Simulation summary

Cs2ThF6 (space group Immm), for T = 300 K / DFT-r2SCAN / lattice thermal conductivity within one 100 nm grain (a): 2.0 W/(m K) / lattice thermal conductivity within one 100 nm grain (b): 0.97 W/(m K) / lattice thermal conductivity within one 100 nm grain (c): 0.76 W/(m K)
YTa7O19 (space group P-6c2), for T = 300 K / DFT-r2SCAN / lattice thermal conductivity within one 100 nm grain (a): 1.5 W/(m K) / lattice thermal conductivity within one 100 nm grain (b): 1.5 W/(m K) / lattice thermal conductivity within one 100 nm grain (c): 2.1 W/(m K)
KLiSi2O5 (space group P21), for T = 600 K / DFT-r2SCAN / lattice thermal conductivity within one 100 nm grain (a): 0.95 W/(m K) / lattice thermal conductivity within one 100 nm grain (b): 2.1 W/(m K) / lattice thermal conductivity within one 100 nm grain (c): 1.9 W/(m K)
TiTaO4 (space group I41md), at 600 K / r2SCAN+U / lattice thermal conductivity within one 100 nm grain (a): 3.7 W/(m K) / lattice thermal conductivity within one 100 nm grain (b): 3.7 W/(m K) / lattice thermal conductivity within one 100 nm grain (c): 3.4 W/(m K)
1:2 ordered perovskite Ba3MgNb2O9, for T = 600 K / DFT-r2SCAN / lattice thermal conductivity within one 100 nm grain (a): 2.5 W/(m K) / lattice thermal conductivity within one 100 nm grain (b): 2.5 W/(m K) / lattice thermal conductivity within one 100 nm grain (c): 2.2 W/(m K)
K2Sn2Se5 (space group C2/c), for T = 300 K / r2SCAN+rVV10 / lattice thermal conductivity within one 100 nm grain (a): 0.56 W/(m K) / lattice thermal conductivity within one 100 nm grain (b): 0.41 W/(m K) / lattice thermal conductivity within one 100 nm grain (c): 0.64 W/(m K)
NiGa2O4 (space group Imma), at 300 K / r2SCAN+U / lattice thermal conductivity within one 100 nm grain (a): 13 W/(m K) / lattice thermal conductivity within one 100 nm grain (b): 14 W/(m K) / lattice thermal conductivity within one 100 nm grain (c): 13 W/(m K)
monoclinic Li2Fe(SO4)2, for T = 300 K / r2SCAN+U / lattice thermal conductivity within one 100 nm grain (a): 2.3 W/(m K) / lattice thermal conductivity within one 100 nm grain (b): 1.8 W/(m K) / lattice thermal conductivity within one 100 nm grain (c): 2.2 W/(m K)
IrTe6Br3 (space group R-3c), at 300 K / r2SCAN+rVV10 / lattice thermal conductivity within one 100 nm grain (a): 0.37 W/(m K) / lattice thermal conductivity within one 100 nm grain (b): 0.37 W/(m K) / lattice thermal conductivity within one 100 nm grain (c): 1.9 W/(m K)
La3ScO6 (space group Cmc21), at 300 K / DFT-r2SCAN / lattice thermal conductivity within one 100 nm grain (a): 1.9 W/(m K) / lattice thermal conductivity within one 100 nm grain (b): 1.6 W/(m K) / lattice thermal conductivity within one 100 nm grain (c): 2.5 W/(m K)
EuPS3 (space group P21/c), for T = 600 K / DFT-r2SCAN / lattice thermal conductivity within one 100 nm grain (a): 0.60 W/(m K) / lattice thermal conductivity within one 100 nm grain (b): 0.68 W/(m K) / lattice thermal conductivity within one 100 nm grain (c): 0.73 W/(m K)
SrNb2O6 (space group C2/m), at 300 K / DFT-r2SCAN / lattice thermal conductivity within one 100 nm grain (a): 3.1 W/(m K) / lattice thermal conductivity within one 100 nm grain (b): 6.5 W/(m K) / lattice thermal conductivity within one 100 nm grain (c): 2.7 W/(m K)
Ca2MgSbAs (space group Cmc21), at 600 K / r2SCAN+rVV10 / lattice thermal conductivity within one 100 nm grain (a): 1.6 W/(m K) / lattice thermal conductivity within one 100 nm grain (b): 0.96 W/(m K) / lattice thermal conductivity within one 100 nm grain (c): 1.1 W/(m K)
Sr3Ga2Sb4 (space group C2/c), at 300 K / r2SCAN+rVV10 / lattice thermal conductivity within one 100 nm grain (a): 0.96 W/(m K) / lattice thermal conductivity within one 100 nm grain (b): 1.1 W/(m K) / lattice thermal conductivity within one 100 nm grain (c): 0.85 W/(m K)
Mg7SiN6 (space group Ibam), for T = 300 K / DFT-r2SCAN / lattice thermal conductivity within one 100 nm grain (a): 5.8 W/(m K) / lattice thermal conductivity within one 100 nm grain (b): 5.7 W/(m K) / lattice thermal conductivity within one 100 nm grain (c): 4.9 W/(m K)
HoCrTeO6 (space group P-31c), for T = 300 K / r2SCAN+U / lattice thermal conductivity within one 100 nm grain (a): 7.8 W/(m K) / lattice thermal conductivity within one 100 nm grain (b): 7.8 W/(m K) / lattice thermal conductivity within one 100 nm grain (c): 6.3 W/(m K)
Na4ScSbO6 (space group C2), for T = 600 K / DFT-r2SCAN / lattice thermal conductivity within one 100 nm grain (a): 2.4 W/(m K) / lattice thermal conductivity within one 100 nm grain (b): 2.3 W/(m K) / lattice thermal conductivity within one 100 nm grain (c): 1.8 W/(m K)
GdOBr (space group P4/nmm), at 600 K / r2SCAN+rVV10 / lattice thermal conductivity within one 100 nm grain (a): 4.0 W/(m K) / lattice thermal conductivity within one 100 nm grain (b): 4.0 W/(m K) / lattice thermal conductivity within one 100 nm grain (c): 0.56 W/(m K)
CuAlBr4 (space group P-42c), at 300 K / r2SCAN+rVV10 / lattice thermal conductivity within one 100 nm grain (a): 0.53 W/(m K) / lattice thermal conductivity within one 100 nm grain (b): 0.53 W/(m K) / lattice thermal conductivity within one 100 nm grain (c): 0.79 W/(m K)
CrSnO4 (space group P21/c), at 600 K / r2SCAN+U / lattice thermal conductivity within one 100 nm grain (a): 5.1 W/(m K) / lattice thermal conductivity within one 100 nm grain (b): 5.0 W/(m K) / lattice thermal conductivity within one 100 nm grain (c): 5.8 W/(m K)
NiCr3S6 (space group R-3), for T = 600 K / DFT-r2SCAN (remark: metallic, and in good metals electrons carry most of the heat; the lattice part leaves out scattering by electrons, so may be too high) / lattice thermal conductivity within one 100 nm grain (a): 2.5 W/(m K) / lattice thermal conductivity within one 100 nm grain (b): 2.5 W/(m K) / lattice thermal conductivity within one 100 nm grain (c): 1.2 W/(m K)
Cu3TaTe2S2 (space group Cmm2), at 300 K / DFT-r2SCAN / lattice thermal conductivity within one 100 nm grain (a): 2.9 W/(m K) / lattice thermal conductivity within one 100 nm grain (b): 2.8 W/(m K) / lattice thermal conductivity within one 100 nm grain (c): 2.3 W/(m K)
SrYO(BO3) (space group Pnma), for T = 600 K / DFT-r2SCAN / lattice thermal conductivity within one 100 nm grain (a): 1.5 W/(m K) / lattice thermal conductivity within one 100 nm grain (b): 2.2 W/(m K) / lattice thermal conductivity within one 100 nm grain (c): 1.4 W/(m K)
TiFe4Si3 (space group P4/mmm), for T = 300 K / DFT-r2SCAN / lattice thermal conductivity within one 100 nm grain (a): 30 W/(m K) / lattice thermal conductivity within one 100 nm grain (b): 30 W/(m K) / lattice thermal conductivity within one 100 nm grain (c): 28 W/(m K)
CaSn2Te3 (space group Immm), for T = 300 K / r2SCAN+rVV10 / lattice thermal conductivity within one 100 nm grain (a): 1.2 W/(m K) / lattice thermal conductivity within one 100 nm grain (b): 2.0 W/(m K) / lattice thermal conductivity within one 100 nm grain (c): 0.96 W/(m K)
Sr6Se5S (space group C2/m), for T = 300 K / r2SCAN+rVV10 / lattice thermal conductivity within one 100 nm grain (a): 6.0 W/(m K) / lattice thermal conductivity within one 100 nm grain (b): 5.2 W/(m K) / lattice thermal conductivity within one 100 nm grain (c): 6.0 W/(m K)
CaLaAsTe (space group R3m), for T = 600 K / r2SCAN+rVV10 / lattice thermal conductivity within one 100 nm grain (a): 2.3 W/(m K) / lattice thermal conductivity within one 100 nm grain (b): 2.3 W/(m K) / lattice thermal conductivity within one 100 nm grain (c): 1.6 W/(m K)
Rb2NaP (space group P63/mmc), for T = 300 K / r2SCAN+rVV10 / lattice thermal conductivity within one 100 nm grain (a): 0.88 W/(m K) / lattice thermal conductivity within one 100 nm grain (b): 0.88 W/(m K) / lattice thermal conductivity within one 100 nm grain (c): 0.86 W/(m K)
AgGaGeO4 (space group I-4), for T = 600 K / DFT-r2SCAN / lattice thermal conductivity within one 100 nm grain (a): 1.2 W/(m K) / lattice thermal conductivity within one 100 nm grain (b): 1.2 W/(m K) / lattice thermal conductivity within one 100 nm grain (c): 0.95 W/(m K)
LiCaUF8 (space group I-4), for T = 300 K / r2SCAN+U / lattice thermal conductivity within one 100 nm grain (a): 1.5 W/(m K) / lattice thermal conductivity within one 100 nm grain (b): 1.5 W/(m K) / lattice thermal conductivity within one 100 nm grain (c): 1.4 W/(m K)
TaSe3 (space group P21/m), for T = 600 K / r2SCAN+rVV10 (remark: metallic, and in good metals electrons carry most of the heat; the lattice part leaves out scattering by electrons, so may be too high) / lattice thermal conductivity within one 100 nm grain (a): 0.35 W/(m K) / lattice thermal conductivity within one 100 nm grain (b): 3.3 W/(m K) / lattice thermal conductivity within one 100 nm grain (c): 0.66 W/(m K)
CoFeGe2O6 (space group C2/c), for T = 300 K / r2SCAN+U / lattice thermal conductivity within one 100 nm grain (a): 4.5 W/(m K) / lattice thermal conductivity within one 100 nm grain (b): 4.1 W/(m K) / lattice thermal conductivity within one 100 nm grain (c): 6.5 W/(m K)